Crystal	Space group	Method	Result
Ag2 Sc1	I4/mmm	HSEsol	unit cell volume (Z = 2) 108.7 Å³
Zr6AlSi	P-6m2	DFT (PBEsol)	unit cell volume (Z = 1) 157.9 Å³
S2 Sc1 Si2 V1	P4mm	SevenNet-l3i5 (machine-learned potential)	unit cell volume (Z = 1) 96.92 Å³
K2 S2 Se1 Ti1	Cmcm	r2SCAN+rVV10	unit cell volume (Z = 4) 640.3 Å³
RhOsO4	Cmmm	r2SCAN meta-GGA	unit cell volume 126.7 Å³; number of formula units Z 2; volume per atom 10.56 Å³
Ag3 Co2 Ir3	Amm2	DFT (PBEsol)	cell volume V 225.1 Å³; number of atoms in the cell 16
Mg1 Se5 Zn4	P3m1	r2SCAN meta-GGA	volume of the unit cell 468.8 Å³; number of formula units Z 2; volume per atom 23.44 Å³
Mg4 O8 Pb1 Si1	F-43m	PET-OMat-S (machine-learned potential)	unit-cell volume 622.6 Å³; number of atoms in the cell 56; volume per atom 11.12 Å³
Tl-2212 (Tl-2212)	-	HSEsol	cell volume (Z = 2) 432.0 Å³
K1 P2 Rh5 Zn1	P4/mmm	r2SCAN meta-GGA	unit cell volume 152.8 Å³; number of atoms in the cell 9
Mn1 N3 Sr2	Cmce	r2SCAN meta-GGA	cell volume V (Z = 8) 742.6 Å³
Ir1 Mo1 O6 Ru1	P3m1	mBEEF	unit cell volume (9 atoms) 86.97 Å³
Ag1 Au1 Cu2 Sn2	I4mm	DFT (PBE)	unit cell volume 226.3 Å³; number of atoms in the cell 12
Cd6 Hg2 S1 Se1 Te6	R3m	Stillinger-Weber (force field)	unit cell volume (hexagonal axes) 1531 Å³; number of atoms in the cell 48; volume per atom 31.89 Å³
C18H17N3S2	P21	r2SCAN+rVV10	unit cell volume 786.4 Å³; number of atoms in the cell 80
Ba3 C2 N4 Te1	Pnnm	HSE06 hybrid DFT	unit cell volume (Z = 2) 487.8 Å³; volume per atom 24.39 Å³
TiGeSi2O8	P3m1	r2SCAN meta-GGA	unit cell volume 234.1 Å³; number of atoms in the cell 12; volume per atom 19.51 Å³
Ca2Cu5Zn12	R-3m	r2SCAN meta-GGA	conventional cell volume (hexagonal axes, Z = 3) 856.1 Å³
Cr1 Hf4 N4 Ti1 Zr2	Imm2	HSE06 hybrid DFT	unit-cell volume 352.0 Å³; number of formula units Z 2
Bi3 Se4	R-3m	r2SCAN+rVV10	unit cell volume (hexagonal axes) 612.1 Å³; number of atoms in the cell 21
ZrCo3P2	C2/m	r2SCAN meta-GGA	conventional cell volume (36 atoms) 438.1 Å³
Cl1 F4 Pb2 Rb1	Amm2	HSEsol	cell volume 342.9 Å³; number of formula units Z 2; volume per atom 21.43 Å³
Cu4SeTe3	P-6m2	PET-OMat-S (machine-learned potential)	cell volume 159.2 Å³; number of formula units Z 1
InSbO4	F-43m	SevenNet-0 (machine-learned potential)	unit-cell volume 727.7 Å³; number of atoms in the cell 24
Hg1 S2 Zn1	R3m	MACE-MPA-0 (machine-learned potential)	unit cell volume (hexagonal axes) 282.1 Å³; number of atoms in the cell 12
Ag2 Se4 Tl2 Zr1	C2/m	r2SCAN+rVV10	cell volume V 446.9 Å³; number of atoms in the cell 18
CrSb3C8N8H20F24	P1	r2SCAN+rVV10	unit cell volume 665.6 Å³; number of atoms in the cell 64
famatinite (Cu3SbS4)	-	r2SCAN+SOC	unit cell volume (Z = 2) 309.7 Å³; volume per atom 19.35 Å³
Ca3Zn	Pnma	r2SCAN meta-GGA	volume of the unit cell 550.6 Å³; number of atoms in the cell 16
lithium phosphide	P63/mmc	HSE06+D3	volume of the conventional unit cell 105.2 Å³; number of atoms in the cell 8
Hf1 Ir10 Ta5	P2/m	SevenNet-0 (machine-learned potential)	unit-cell volume 254.0 Å³; number of atoms in the cell 16
antimony arsenide	P2/m	MACE-MPA-0 (machine-learned potential)	unit-cell volume 110.7 Å³; number of formula units Z 2